Computed values

PBEsol+DMFT at 600 K with a fixed double counting, paramagnetic run on TaFeSi [Pnma] finished: paramagnetic DMFT band gap = 0.0 eV, DMFT quasiparticle mass enhancement m*/mb = 2.14, γ per formula unit (DMFT) = 21.3 mJ/(mol K²), largest unscreened (instantaneous) local moment along one axis within DMFT = 1.90 μB, largest long-lived local moment along one axis in paramagnetic DMFT = 0.92 μB
r2SCAN meta-GGA run on MoFe2Ni [P4/mmm] finished: L* (CIELAB colour) = 85, CIELAB a* = 1, b* (CIELAB color) = -1, chroma (C*ab) = 2
r²SCAN+rVV10 with HSE06 band edges run on Sc2Te3 [Fddd], Sc vacancy, site 16g at 0.12 0.12 0.37 finished: (0/-) defect level above the top of the valence band = 0.01 eV, (0/-) defect level below the bottom of the conduction band = 0.59 eV, (-/2-) defect level above the top of the valence band = 0.03 eV, (-/2-) defect level below the bottom of the conduction band = 0.57 eV, (2-/3-) defect level above the top of the valence band = 0.07 eV, (2-/3-) defect level below the bottom of the conduction band = 0.53 eV
r²SCAN+U run on Cr3O8 [Pnnm] finished: average Bader volume of Cr = 7.2 Å³, average Bader volume of O = 15.6 Å³
DFT (PBEsol) run on LN-type ZnTiO3, -1.5% axial strain in the [0001] direction finished: frequency of the lowest Γ-point optical mode (negative values denote imaginary frequencies) = 122.5 cm⁻¹, average ε∞ = 6.227, static refractive index n(0) averaged over directions = 2.495, ne − no = -0.160
r2SCAN meta-GGA run on Aurivillius-phase PbBi2Nb2O9 [Cmc2_1] finished: rms vibrational amplitude of lead along a single axis at T = 298 K = 0.100 Å, rms vibrational amplitude of bismuth along a single axis at T = 298 K = 0.098 Å, rms vibrational amplitude of niobium along a single axis at T = 298 K = 0.069 Å, rms vibrational amplitude of oxygen along a single axis at T = 298 K = 0.099 Å
r²SCAN+rVV10 run on MgC20N2F28 [P-1] finished: average Bader volume of Mg = 5.2 Å³, average Bader volume of C = 6.3 Å³, average Bader volume of N = 13.8 Å³, average Bader volume of F = 14.3 Å³
r2SCAN meta-GGA run on NbPtGa [F-43m], absolute temperature 600 K finished: median phonon mean free path for heat conduction = 38 nm, median group speed of heat-conducting phonon modes = 2.4 km/s, median lifetime of heat-carrying phonons = 12 ps